Simulation summary

| Crystal | Space group | Case | Functional | Remark | Result | experiment |
|---|---|---|---|---|---|---|
| Cd1 Mg4 Ti2 Zn1 | P4/mmm | (1,1) superlattice | SevenNet-0 (machine-learned potential) | not the ground state | arithmetic mean of the Voigt and Reuss shear moduli 14.29 GPa; E_VRH 39.57 GPa; elastic constant C11 68.28 GPa; elastic constant C12 60.70 GPa; elastic constant C13 46.33 GPa; elastic constant C33 70.62 GPa | - |
| In6 Pt1 Sr2 | P-3m1 | - | DFT-r2SCAN | - | bandwidth of hyperbolic dispersion 0.00 eV; mean imaginary part of the interband dielectric function from 800 to 2500 nm 51 | - |
| VF3 (vanadium(III) fluoride) | C2/c | - | r2SCAN+U | - | energy above the convex hull 0.0 meV atom⁻¹; ρ_calc 3.57 g cm⁻³ | VF3 (R-3c): density = 3.363 g/cm³ (292 K) |
| As1 Pd2 Sb1 Sr1 | P4/nmm | - | DFT-r2SCAN | - | number of 4s electrons per arsenic atom in filled states 1.8; arsenic 4s band centre (filled states only, Fermi level at zero) -11.00 eV; number of 4p electrons per arsenic atom in filled states 3.8; arsenic 4p band centre (filled states only, Fermi level at zero) -3.37 eV | - |
| Ag2 Se3 Si1 | P21/c | n-type conduction | r2SCAN + spin-orbit coupling | - | highest power factor normalised by the relaxation time at room temperature 1.7 ×10¹⁰ W/(m K² s); highest power factor normalised by the relaxation time at 600 K 4.6 ×10¹⁰ W/(m K² s); highest power factor normalised by the relaxation time at 900 K 12 ×10¹⁰ W/(m K² s) | - |
| Cs3 Rb1 Te6 Th2 | C2/m | - | r2SCAN+rVV10 | - | energy above the convex hull 16 meV atom⁻¹; cohesive energy (E_coh) 4.02 eV atom⁻¹; ρ_calc 5.36 g cm⁻³; spin-orbit-corrected formation energy per atom -1.445 eV atom⁻¹ | - |
| Hf2 Ni1 Ti1 | P4/mmm | - | TM | doubtful: it includes the strain energy of another functional's geometry | ΔEf -0.2 eV atom⁻¹ | - |
| Ba1 Si1 Sr1 | Pnma | T = 300 K | DFT-r2SCAN | - | κph 1.2 W/(m·K); lattice thermal conductivity without isotope scattering 1.2 W/(m·K); lattice contribution to the thermal conductivity with 100 nm grains 0.94 W/(m·K); lattice thermal diffusivity αL 1.1 mm²/s; isochoric heat capacity Cv 1.11 MJ/(m³ K); specific-heat-weighted anharmonic phonon linewidth in percent of frequency 3.0 | - |
| Al10 Mg1 O16 | R3m | - | DFT-r2SCAN | - | n (E ⊥ c) 1.723; refractive index for light polarized along the c axis 1.711 | Al10 Mg1 O16 (spinel, Fd-3m): refractive index = 1.729 (at 589 nm, synthetic) |
| Au1 Pd2 Ti1 | Pmmn | - | DFT-r2SCAN | - | N(EF) 0.50 per eV per atom | - |
| Cl7 Mn1 Rb3 | P4/mbm | - | r2SCAN+U+rVV10 shifted to the HSE06 gap | - | computed offset of the absorption onset above the band gap 0.05 eV; absorption threshold for vertical transitions at α = 10 μm⁻¹ 2.65 eV; absorption coefficient at 589 nm from direct transitions 3.7 per μm; theoretical maximum power conversion efficiency of a 0.5 μm thick solar cell from direct absorption 23.4 % | - |
| Al1 Lu1 O6 Y2 | R-3 | (10-10) plane strained biaxially by +2%, remaining dimensions unchanged | DFT-PBEsol | without LO-TO splitting | highest-frequency Γ mode without LO–TO splitting 641 cm-1 | - |
| B2 La3 Pd9 Pt1 | P-3m1 | - | DFT-r2SCAN | - | number of 5d electrons per lanthanum atom in filled states 1.9; lanthanum 5d band centre (filled states only, Fermi level at zero) -3.12 eV; number of 4f electrons per lanthanum atom in filled states 0.2; lanthanum 4f band centre (filled states only, Fermi level at zero) -2.77 eV; number of 4d electrons per palladium atom in filled states 9.2; palladium 4d band centre (filled states only, Fermi level at zero) -3.49 eV | - |
| Hf2Co3Si4 | P21/c | - | r2SCAN-L | - | mean density of states in a window of roughly ±0.4 eV centred on EF 0.467 states/eV per atom | - |
| SiO2 (110) [I-42d]/CuInS2 (101) stack | - | - | r2SCAN+rVV10 | - | shortest distance across the interface 2.01 Å | - |
| Bi4Ge3O12 | I-43d | - | DFT-r2SCAN | - | mean force-constant self-term for Bi 216 N/m; mean force-constant self-term for Ge 565 N/m; mean force-constant self-term for O 223 N/m | - |